Computed values

Formula	Method	Remark	Result
interface of AlAs with GaAsSb (Sb fraction 0.1875) on In0.625Al0.375P(001)	HSE06 with spin–orbit coupling	-	conduction-band edge of GaAs0.8125Sb0.1875 above that of AlAs -0.173 eV; valence-band edge of AlAs above that of GaAs0.8125Sb0.1875 -0.785 eV; computed Eg(AlAs) 1.900 eV; computed Eg(GaAs0.8125Sb0.1875) 0.942 eV
interface of InAlAs (In fraction 0.4375) with GaAsSb (Sb fraction 0.75) on InP(001)	HSE06 with spin–orbit coupling	-	conduction-band edge of GaAs0.25Sb0.75 above that of In0.4375Al0.5625As 0.0540 eV; valence-band edge of In0.4375Al0.5625As above that of GaAs0.25Sb0.75 -0.948 eV; computed Eg(In0.4375Al0.5625As) 1.53 eV; computed Eg(GaAs0.25Sb0.75) 0.634 eV
interface of MgSSe (Se fraction 0.0625) with ZnSe on ZnSe(001)	HSE06 with spin–orbit coupling	-	conduction-band edge of ZnSe above that of MgS0.9375Se0.0625 -0.534 eV; valence-band edge of MgS0.9375Se0.0625 above that of ZnSe -1.490 eV; computed Eg(MgS0.9375Se0.0625) 4.347 eV; computed Eg(ZnSe) 2.323 eV
interface of In0.3125Al0.5Ga0.1875N with InAlN (In fraction 0.1875) on ZnO(0001)	HSE06 with spin–orbit coupling	-	conduction-band edge of In0.1875Al0.8125N above that of In0.3125Al0.5Ga0.1875N 0.675 eV
interface of InGaP (In fraction 0.1875) with GaAsP (P fraction 0.4375) on GaAs(001)	HSE06 with spin–orbit coupling	-	conduction-band edge of GaAs0.5625P0.4375 above that of In0.1875Ga0.8125P 0.055 eV; valence-band edge of In0.1875Ga0.8125P above that of GaAs0.5625P0.4375 -0.231 eV; computed Eg(In0.1875Ga0.8125P) 1.849 eV; computed Eg(GaAs0.5625P0.4375) 1.672 eV
interface of GaN with InGaN (In fraction 0.1875) on GaN(0001)	HSE06 with spin–orbit coupling	-	conduction-band edge of In0.1875Ga0.8125N above that of GaN -0.535 eV; computed Eg(GaN) 3.223 eV; computed Eg(In0.1875Ga0.8125N) 2.385 eV
interface of InGaAs (In fraction 0.4375) with AlAsSb (Sb fraction 0.5) on InP(110)	HSE06 with spin–orbit coupling	-	conduction-band edge of AlAs0.5Sb0.5 above that of In0.4375Ga0.5625As 0.871 eV; valence-band edge of In0.4375Ga0.5625As above that of AlAs0.5Sb0.5 0.048 eV; computed Eg(In0.4375Ga0.5625As) 0.601 eV; computed Eg(AlAs0.5Sb0.5) 1.520 eV
GaSb/AlAs0.375Sb0.625 on GaSb(110)	HSE06 with spin–orbit coupling	-	conduction-band edge of AlAs0.375Sb0.625 above that of GaSb 0.266 eV; valence-band edge of GaSb above that of AlAs0.375Sb0.625 0.587 eV; computed Eg(GaSb) 0.593 eV; computed Eg(AlAs0.375Sb0.625) 1.447 eV
interface of AlGaSb (Al fraction 0.75) with AlGaSb (Al fraction 0.875) on GaSb(001)	HSE06 with spin–orbit coupling	-	conduction-band edge of Al0.875Ga0.125Sb above that of Al0.75Ga0.25Sb -0.014 eV; valence-band edge of Al0.75Ga0.25Sb above that of Al0.875Ga0.125Sb 0.058 eV; computed Eg(Al0.75Ga0.25Sb) 1.350 eV; computed Eg(Al0.875Ga0.125Sb) 1.394 eV
GaAs/In0.25Al0.75P on GaAs(001)	HSE06 with spin–orbit coupling	-	conduction-band edge of In0.25Al0.75P above that of GaAs -0.080 eV; valence-band edge of GaAs above that of In0.25Al0.75P 0.824 eV; computed Eg(GaAs) 1.304 eV; computed Eg(In0.25Al0.75P) 2.049 eV
β-Al0.25In0.25Ga1.5O3/β-AlGaO3 on β-Ga2O3(010)	a dielectric-dependent hybrid with spin–orbit coupling	-	conduction-band edge of β-AlGaO3 above that of β-Al0.25In0.25Ga1.5O3 1.10 eV; computed Eg(β-Al0.25In0.25Ga1.5O3) 5.02 eV; computed Eg(β-AlGaO3) 6.12 eV
interface of AlAs with AlAsP (P fraction 0.375) on GaAs(001)	HSE06 with spin–orbit coupling	-	conduction-band edge of AlAs0.625P0.375 above that of AlAs -0.166 eV; valence-band edge of AlAs above that of AlAs0.625P0.375 0.129 eV; computed Eg(AlAs) 1.971 eV; computed Eg(AlAs0.625P0.375) 1.935 eV
interface of AlGaSb (Al fraction 0.125) with AlSb on Al0.75Ga0.25Sb(001)	HSE06 with spin–orbit coupling	-	conduction-band edge of AlSb above that of Al0.125Ga0.875Sb 0.454 eV; valence-band edge of Al0.125Ga0.875Sb above that of AlSb 0.431 eV; computed Eg(Al0.125Ga0.875Sb) 0.637 eV; computed Eg(AlSb) 1.522 eV
Hg0.25Cd0.5625Mg0.1875Te/CdTe on CdTe(001)	HSE06 with spin–orbit coupling	-	conduction-band edge of CdTe above that of Hg0.25Cd0.5625Mg0.1875Te 0.180 eV; valence-band edge of Hg0.25Cd0.5625Mg0.1875Te above that of CdTe 0.009 eV; computed Eg(Hg0.25Cd0.5625Mg0.1875Te) 1.077 eV; computed Eg(CdTe) 1.266 eV
BaHf0.25Ti0.75O3/PbHf0.25Ti0.75O3 on PbHf0.25Ti0.75O3(001)	a dielectric-dependent hybrid with spin–orbit coupling	this method failed a lab check: barrier for electrons	conduction-band edge of PbHf0.25Ti0.75O3 above that of BaHf0.25Ti0.75O3 0.014 eV
PbZrO3/SrHf0.75Ti0.25O3 on PrScO3(001)	a dielectric-dependent hybrid with spin–orbit coupling	this method failed a lab check: barrier for electrons	conduction-band edge of SrHf0.75Ti0.25O3 above that of PbZrO3 0.358 eV
In0.1875Ga0.8125As0.0625Sb0.9375/InAs on GaSb(001)	HSE06 with spin–orbit coupling	-	conduction-band edge of InAs above that of In0.1875Ga0.8125As0.0625Sb0.9375 -0.721 eV; valence-band edge of In0.1875Ga0.8125As0.0625Sb0.9375 above that of InAs 0.603 eV; computed Eg(In0.1875Ga0.8125As0.0625Sb0.9375) 0.380 eV; computed Eg(InAs) 0.263 eV
interface of InP with InAlP (In fraction 0.8125) on InP(110)	HSE06 with spin–orbit coupling	-	conduction-band edge of In0.8125Al0.1875P above that of InP 0.178 eV; valence-band edge of InP above that of In0.8125Al0.1875P 0.051 eV; computed Eg(InP) 1.384 eV; computed Eg(In0.8125Al0.1875P) 1.614 eV
interface of SiGe (Ge fraction 0.8125) with SiGe (Ge fraction 0.6875) on Ge(001)	HSE06 with spin–orbit coupling	-	conduction-band edge of Si0.3125Ge0.6875 above that of Si0.1875Ge0.8125 -0.142 eV; valence-band edge of Si0.1875Ge0.8125 above that of Si0.3125Ge0.6875 0.0714 eV; computed Eg(Si0.1875Ge0.8125) 0.824 eV; computed Eg(Si0.3125Ge0.6875) 0.753 eV
In0.375Ga0.625As0.875Sb0.125/Al0.6875Ga0.3125As0.5625Sb0.4375 on In0.9375Ga0.0625P(001)	HSE06 with spin–orbit coupling	-	conduction-band edge of Al0.6875Ga0.3125As0.5625Sb0.4375 above that of In0.375Ga0.625As0.875Sb0.125 0.890 eV; valence-band edge of In0.375Ga0.625As0.875Sb0.125 above that of Al0.6875Ga0.3125As0.5625Sb0.4375 0.118 eV; computed Eg(In0.375Ga0.625As0.875Sb0.125) 0.533 eV; computed Eg(Al0.6875Ga0.3125As0.5625Sb0.4375) 1.54 eV
interface of InAsSb (Sb fraction 0.0625) with AlSb on GaSb(110)	HSE06 with spin–orbit coupling	-	conduction-band edge of AlSb above that of InAs0.9375Sb0.0625 1.391 eV; valence-band edge of InAs0.9375Sb0.0625 above that of AlSb -0.167 eV; computed Eg(InAs0.9375Sb0.0625) 0.209 eV; computed Eg(AlSb) 1.433 eV
interface of InAlN (In fraction 0.0625) with InGaN (In fraction 0.1875) on GaN(0001)	HSE06 with spin–orbit coupling	-	conduction-band edge of In0.1875Ga0.8125N above that of In0.0625Al0.9375N -1.520 eV; computed Eg(In0.0625Al0.9375N) 4.718 eV; computed Eg(In0.1875Ga0.8125N) 2.385 eV
interface of Al0.75Ga0.25As0.625Sb0.375 with GaAsSb (Sb fraction 0.375) on InP(001)	HSE06 with spin–orbit coupling	-	conduction-band edge of GaAs0.625Sb0.375 above that of Al0.75Ga0.25As0.625Sb0.375 -0.534 eV; valence-band edge of Al0.75Ga0.25As0.625Sb0.375 above that of GaAs0.625Sb0.375 -0.357 eV; computed Eg(Al0.75Ga0.25As0.625Sb0.375) 1.53 eV; computed Eg(GaAs0.625Sb0.375) 0.637 eV
Al0.125Ga0.875As/Al0.8125Ga0.1875As0.75Sb0.25 on GaAs(001)	HSE06 with spin–orbit coupling	-	conduction-band edge of Al0.8125Ga0.1875As0.75Sb0.25 above that of Al0.125Ga0.875As 0.056 eV; valence-band edge of Al0.125Ga0.875As above that of Al0.8125Ga0.1875As0.75Sb0.25 -0.076 eV; computed Eg(Al0.125Ga0.875As) 1.439 eV; computed Eg(Al0.8125Ga0.1875As0.75Sb0.25) 1.419 eV